Calculated properties

According to r2SCAN, Hf2ZrPd2 (space group P4/mbm) has a formation energy relative to the convex hull of 68 meV/atom, a cohesion energy of 5.84 eV per atom, a density of states at the Fermi energy of 0.76 per eV per atom, a γ_bare of 8.90 mJ/(mol K²), a mass per unit volume of 11.31 g/cc and an E_form (SOC) of -0.515 eV per atom.
At the PBEsol+DMFT level, Au5Nb (space group P2/m, #10) shows a Sommerfeld coefficient γ of 20.082 mJ/(mol K²).
At the r2SCAN level, Ca2CuRh2 (space group Immm, #71) shows a formation energy relative to the convex hull of 32 meV/atom, a cohesion energy of 4.13 eV per atom, a density of states at the Fermi energy of 0.49 per eV per atom, a γ_bare of 5.75 mJ/(mol K²) and a mass per unit volume of 5.86 g/cc.
At the r2SCAN level, O7RuSnSr3 (space group I4mm, #107) shows a formation energy relative to the convex hull of 32 meV/atom, a cohesion energy of 5.28 eV per atom, a density of states at the Fermi energy of 0.19 per eV per atom, a γ_bare of 5.4 mJ/(mol K²), a mass per unit volume of 6.02 g/cc and an E_form (SOC) of -2.376 eV per atom.
According to r²SCAN+rVV10, SnN2S2 (space group C2/m) has a vibrational entropy S_vib at T = 50 K of 30.5 J/(mol K), a vibrational entropy S_vib at T = 100 K of 71.5 J/(mol K), a vibrational entropy S_vib at T = 200 K of 133.0 J/(mol K), a vibrational entropy S_vib at T = 298 K of 175.0 J/(mol K), a vibrational entropy S_vib at T = 600 K of 254.0 J/(mol K) and a vibrational entropy S_vib at T = 1000 K of 313.5 J/(mol K).
At the r2SCAN level, ScHf2P3 (space group Pnma) shows a formation energy relative to the convex hull of 28 meV/atom, a cohesion energy of 5.99 eV per atom, a density of states at the Fermi energy of 0.36 per eV per atom, a γ_bare of 5.16 mJ/(mol K²), a mass per unit volume of 7.59 g/cc and an E_form (SOC) of -1.503 eV per atom.
At the r²SCAN+rVV10 level, a-Sn16.9Zn12W6.3O64.8 (remark: a learned potential made the glass) shows a vibrational contribution to the entropy at 300 K of 2.54 k_B per atom and a vibrational zero-point energy of 67.8 meV/atom.
According to r2SCAN, In5IrLa (space group P4/mmm, #123) has a formation energy relative to the convex hull of 0.0 meV/atom, a cohesion energy of 3.83 eV per atom, a density of states at the Fermi energy of 0.33 per eV per atom, a γ_bare of 5.39 mJ/(mol K²), a mass per unit volume of 8.87 g/cc and an E_form (SOC) of -0.532 eV per atom.
At the r²SCAN+rVV10 level, As4Ba3P2Sr3 (space group P-62m, #189) shows a constant-volume heat capacity (Cv, 50 K) of 128 J/(mol K), a constant-volume heat capacity (Cv, 100 K) of 224 J/(mol K), a constant-volume heat capacity (Cv, 200 K) of 275 J/(mol K), a constant-volume heat capacity (Cv, 298 K) of 288 J/(mol K), a constant-volume heat capacity (Cv, 600 K) of 296 J/(mol K) and a constant-volume heat capacity (Cv, 1000 K) of 299 J/(mol K).
According to r2SCAN, Ni2PtCu5 (space group I4/mmm) has a formation energy relative to the convex hull of 56 meV/atom, a cohesion energy of 4.33 eV per atom, a density of states at the Fermi energy of 0.50 per eV per atom, a γ_bare of 9.44 mJ/(mol K²), a mass per unit volume of 11.17 g/cc and an E_form (SOC) of -0.023 eV per atom.
According to r2SCAN, Co2Cu (space group P-3m1) has a formation energy relative to the convex hull of 90 meV/atom, a cohesion energy of 4.36 eV per atom, a density of states at the Fermi energy of 0.51 per eV per atom, a γ_bare of 3.63 mJ/(mol K²) and a mass per unit volume of 9.14 g/cc.
At the PBEsol+DMFT level, Ru2Co4Ag (space group R3m) shows a Sommerfeld coefficient γ of 66.521 mJ/(mol K²).
According to r2SCAN, GeTa2 (space group I4/mcm, #140) has a formation energy relative to the convex hull of 59 meV/atom, a cohesion energy of 6.93 eV per atom, a density of states at the Fermi energy of 0.59 per eV per atom, a γ_bare of 4.14 mJ/(mol K²), a mass per unit volume of 14.37 g/cc and an E_form (SOC) of -0.351 eV per atom.
At the r²SCAN+rVV10 level, a-Hf28.5Lu5.8O65.7 (remark: a learned potential made the glass) shows a vibrational contribution to the entropy at 300 K of 2.51 k_B per atom and a vibrational zero-point energy of 66.0 meV/atom.
At the r2SCAN level, Ag5AlPd6 (space group Cmmm, #65) shows a formation energy relative to the convex hull of 22 meV/atom, a cohesion energy of 3.79 eV per atom, a density of states at the Fermi energy of 0.20 per eV per atom, a γ_bare of 5.6 mJ/(mol K²) and a mass per unit volume of 10.57 g/cc.
At the PBEsol+DMFT level, Co3Ge (space group Pm-3m, #221) shows a Sommerfeld coefficient γ of 47.96 mJ/(mol K²).